Computed values

Within DFT (r2SCAN), monoclinic Co<sub>4</sub>PdPt<sub>3</sub> [Cm, No. 8] is found to have a D(E) averaged from about 0.2 eV below to about 0.2 eV above E<sub>F</sub> of 0.699 states/eV per atom, a near-E<sub>F</sub> spin polarization of -65.78 % and a largest local magnetic moment (spin contribution) of 2.138 μ_B.

Within DFT-PBEsol, tetragonal Ta<sub>8</sub>Ru(100) [I4/mmm, No. 139] (slab thickness = 9.7 Å) is found to have a D(E) averaged from about 0.2 eV below to about 0.2 eV above E<sub>F</sub> of 0.997 states/eV per atom.

Within rev-vdW-DF2, a (100) surface slab of Mg<sub>4</sub>PdAl (~10 Å thick, outermost Mg replaced by In) is found to have a D(E) averaged from about 0.2 eV below to about 0.2 eV above E<sub>F</sub> of 0.408 states/eV per atom.

tetragonal Sc<sub>2</sub>Cu<sub>2</sub>In [P4/mbm, No. 127] was studied in DFT (r2SCAN), where its D(E) averaged from about 0.2 eV below to about 0.2 eV above E<sub>F</sub> equals 0.708 states/eV per atom.

Within LDA (VWN), Y3Co2Ga [P4/mmm] (-2.25% biaxial strain in the (001) plane, other dimensions held) is found to have a D(E) averaged from about 0.2 eV below to about 0.2 eV above E<sub>F</sub> of 0.667 states/eV per atom, a near-E<sub>F</sub> spin polarization of 2.66 % and a largest local magnetic moment (spin contribution) of 0.500 μ_B.

hexagonal CoWAs<sub>2</sub> [P6<sub>3</sub>/mmc, No. 194] was studied in HSE12s, where its D(E) averaged from about 0.2 eV below to about 0.2 eV above E<sub>F</sub> equals 0.405 states/eV per atom, its Voigt–Reuss–Hill shear modulus equals 109.7 GPa, its E<sub>VRH</sub> equals 275.3 GPa, its elastic modulus C<sub>11</sub> equals 302.5 GPa, its elastic modulus C<sub>12</sub> equals 118.2 GPa and its elastic modulus C<sub>13</sub> equals 142.4 GPa.

orthorhombic Mg<sub>3</sub>Sn<sub>5</sub> [Pmmm, No. 47] was studied in DFT (LDA) (remark: doubtful), where its D(E) averaged from about 0.2 eV below to about 0.2 eV above E<sub>F</sub> equals 0.439 states/eV per atom.

Within DFT-PBEsol, Cu3InAl2 [P4/mmm] is found to have a D(E) averaged from about 0.2 eV below to about 0.2 eV above E<sub>F</sub> of 0.291 states/eV per atom, an unscreened plasma energy averaged over polarisation directions of 7.248 eV, an in-plane Drude plasma frequency of 7.453 eV, a ħω_p,c of 6.819 eV, a (ρλ)_avg over directions of 9.496 10⁻¹⁶ Ω m² and a basal-plane ρλ of 9.085 10⁻¹⁶ Ω m².

orthorhombic Au<sub>2</sub>Al [Cmc2<sub>1</sub>, No. 36] was studied in DFT-PBEsol, where its D(E) averaged from about 0.2 eV below to about 0.2 eV above E<sub>F</sub> equals 0.273 states/eV per atom.

The (11-20) surface of CaPtP [P-6m2] (22.1 Å film) was studied in r²SCAN+D3(BJ)+SOC, where its D(E) averaged from about 0.2 eV below to about 0.2 eV above E<sub>F</sub> equals 0.446 states/eV per atom.

cubic RuSn<sub>2</sub> [Fm-3m, No. 225] was studied in DFT (r2SCAN), where its D(E) averaged from about 0.2 eV below to about 0.2 eV above E<sub>F</sub> equals 0.809 states/eV per atom, its average v<sub>F</sub> equals 5.483 10⁵ m/s, its Voigt–Reuss–Hill shear modulus equals 27.91 GPa, its E<sub>VRH</sub> equals 77.59 GPa, its elastic modulus C<sub>11</sub> equals 157.8 GPa and its elastic modulus C<sub>12</sub> equals 97.00 GPa.

Within r²SCAN+SOC, rhombohedral Mg<sub>4</sub>RhAu<sub>2</sub>Ag [R-3m, No. 166] is found to have a D(E) averaged from about 0.2 eV below to about 0.2 eV above E<sub>F</sub> of 0.317 states/eV per atom.

Within DFT (r2SCAN), tetragonal NiAuIn<sub>4</sub> [P4/mmm, No. 123] is found to have a D(E) averaged from about 0.2 eV below to about 0.2 eV above E<sub>F</sub> of 0.350 states/eV per atom.

A (110) surface slab of TiMnRhGe (~13 Å thick, outermost Ge replaced by Pb) was studied in GAM, where its D(E) averaged from about 0.2 eV below to about 0.2 eV above E<sub>F</sub> equals 0.557 states/eV per atom, its near-E<sub>F</sub> spin polarization equals -3.30 % and its largest local magnetic moment (spin contribution) equals 3.420 μ_B.

tetragonal Cu<sub>3</sub>WAs<sub>2</sub> [P-4m2, No. 115] was studied in hybrid DFT (HSE06), where its D(E) averaged from about 0.2 eV below to about 0.2 eV above E<sub>F</sub> equals 0.191 states/eV per atom, its Voigt–Reuss–Hill shear modulus equals 43.14 GPa, its E<sub>VRH</sub> equals 117.0 GPa, its elastic modulus C<sub>11</sub> equals 186.3 GPa, its elastic modulus C<sub>12</sub> equals 100.8 GPa and its elastic modulus C<sub>13</sub> equals 98.84 GPa.

GeSbTe3 [R3m] (-2.4% uniaxial strain along [1-100]) was studied in r²SCAN+rVV10, where its D(E) averaged from about 0.2 eV below to about 0.2 eV above E<sub>F</sub> equals 0.439 states/eV per atom, its strain energy E<sub>s</sub> equals 3.365 meV atom⁻¹ and its applied uniaxial stress (σ > 0 for tension) equals -1.278 GPa.

orthorhombic HfPd [Cmcm, No. 63] was studied in BEEF-vdW, where its D(E) averaged from about 0.2 eV below to about 0.2 eV above E<sub>F</sub> equals 0.774 states/eV per atom and its average v<sub>F</sub> equals 2.788 10⁵ m/s.

orthorhombic B<sub>5</sub>N<sub>4</sub>Sb [Imm2, No. 44] was studied in DFT (r2SCAN), where its D(E) averaged from about 0.2 eV below to about 0.2 eV above E<sub>F</sub> equals 0.149 states/eV per atom.

orthorhombic Ga<sub>5</sub>Ge(010) [Cmmm, No. 65] (slab thickness = 6.0 Å) was studied in DFT (LDA) (remark: doubtful), where its D(E) averaged from about 0.2 eV below to about 0.2 eV above E<sub>F</sub> equals 0.577 states/eV per atom.

Within DFT-PBEsol, Sc2Nb2Fe2SiGe3 [Cm] (+1.5% biaxial strain in the (100) plane, other dimensions held) is found to have a D(E) averaged from about 0.2 eV below to about 0.2 eV above E<sub>F</sub> of 0.719 states/eV per atom, a strain energy E<sub>s</sub> of 7.374 meV atom⁻¹ and an average in-plane stress (σ<sub>xx</sub> + σ<sub>yy</sub>)/2 (tensile > 0) of 4.857 GPa.

hexagonal LaPtSb [P6<sub>3</sub>mc, No. 186] was studied in N12, where its D(E) averaged from about 0.2 eV below to about 0.2 eV above E<sub>F</sub> equals 0.306 states/eV per atom.

tetragonal In<sub>5</sub>SbAs<sub>4</sub> [I4/mmm, No. 139] was studied in r²SCAN-L, where its D(E) averaged from about 0.2 eV below to about 0.2 eV above E<sub>F</sub> equals 0.547 states/eV per atom.

tetragonal Ta<sub>2</sub>NbIr [P4/mmm, No. 123] was studied in r²SCAN-L, where its D(E) averaged from about 0.2 eV below to about 0.2 eV above E<sub>F</sub> equals 0.678 states/eV per atom and its average v<sub>F</sub> equals 4.291 10⁵ m/s.

Within hybrid DFT (HSE06), MgPt2Si2 [C2/m] is found to have a D(E) averaged from about 0.2 eV below to about 0.2 eV above E<sub>F</sub> of 0.228 states/eV per atom, a Voigt–Reuss–Hill shear modulus of 63.89 GPa, an E<sub>VRH</sub> of 167.6 GPa, a Hill-averaged Poisson ratio of 0.311, a longitudinal wave velocity of the polycrystalline aggregate of 4.946 km/s and a transverse sound velocity v<sub>t</sub> of the polycrystalline aggregate of 2.589 km/s.